DFT results

| Crystal | Symmetry | System | Theory | Remark | Result |
|---|---|---|---|---|---|
| PmBiO₂Br₂ | P4mm | - | r2SCAN+rVV10 | 4f levels left out | computed energy band gap 2.66 eV |
| K₂Na₂HfTe₄ | C222 | - | HSE06 hybrid DFT | doubtful | average electron effective mass 0.88 m₀ |
| Ba3PuSe7 | Imm2 | - | r2SCAN+rVV10 | - | average Bader charge of Ba 1.44 e; average Bader charge of Pu 1.84 e; average Bader charge of Se -0.88 e |
| TiAu₂ | I4/mmm | - | r2SCAN meta-GGA | without LO-TO splitting | maximum zone-center phonon frequency (no LO-TO splitting) 220 cm^-1 |
| Sm2AlGe6 | C2/m | - | r2SCAN meta-GGA | - | ΔHf -0.48 eV/atom |
| Ta₂PtPd | Cmmm | - | HSEsol | without LO-TO splitting | maximum zone-center phonon frequency (no LO-TO splitting) 216 cm^-1 |
| TmAgSe2 | P212121 | Tm vacancy, in the growth that favours it most | r2SCAN with HSE06 band edges | further charges may be stable | formation energy in the +1 charge state with the Fermi level at the valence band maximum 2.36 eV; formation energy in the -1 charge state with the Fermi level at the valence band maximum 2.43 eV; formation energy in the -3 charge state with the Fermi level at the valence band maximum 2.76 eV |
| Rb₂AgPBr₆ | Fm3̄m | - | r2SCAN+rVV10 | - | E_hull 23 meV per atom; cohesive energy 2.75 eV/atom; theoretical density 4.35 g/cm^3 |
| AuSn₂ | Pnnm | - | rev-vdW-DF2 | doubtful: it relaxed to a cell whose proportions differ from the given one's by over 8% | wavenumber of the lowest-lying optical phonon at the Brillouin zone centre (negative if imaginary) 48.68 cm^-1 |
| BaGa₂O₄ (barium gallate) | Cc | absolute temperature 300 K | r2SCAN meta-GGA | - | cubic anharmonicity of the forces at classical thermal amplitudes as a percentage of the harmonic term 17; % of heat-carrying phonon scattering from 4ph processes 12; 100 × κC/(κP + κC) 7 |
| V₃Fe₃Al₂ | R3m | - | r2SCAN meta-GGA | - | ε′(633 nm) 12; Im(ε) at 633 nm 42 |
| wurtzite InP | P63mc | S on P's site, in the growth that favours it most | r2SCAN+rVV10 with HSE06 band edges | - | E_form (EF at midgap) 0.06 eV |
| monoclinic zirconia | - | H-F pair (Hᵢ–F_O) | HSE06 hybrid DFT | - | metastable (+/2+) thermodynamic transition level above the valence band edge 4.84 eV; metastable (+/2+) thermodynamic transition level below the conduction band edge 0.37 eV; metastable (0/+) thermodynamic transition level above the valence band edge 2.70 eV; metastable (0/+) thermodynamic transition level below the conduction band edge 2.51 eV |
| Li₄(OH)₃I | P2₁/m | - | r2SCAN meta-GGA | - | hole effective mass along the b axis 4.2 m₀; mh at 23° to [100] 6.7 m₀; hole effective mass mh* at 14° to the [101] axis 27 m₀ |
| ReAg₂Cl₆ homobilayer | - | - | r2SCAN+rVV10 | this method failed a lab check: normal stiffness | out-of-plane interlayer stiffness 46.2 GPa/nm |
| Sr3TeS2 | Immm | - | r2SCAN+rVV10 | - | Vzz(Te) 4.58 ×10²¹ V/m²; electric field gradient asymmetry η at the tellurium nucleus 0.04; Vzz(S) 0.91 ×10²¹ V/m²; electric field gradient asymmetry η at the sulfur nucleus 0.66; S quadrupolar coupling constant CQ (absolute value) 1.52 MHz; S NQR frequency ν_NQR (highest line) 0.813 MHz |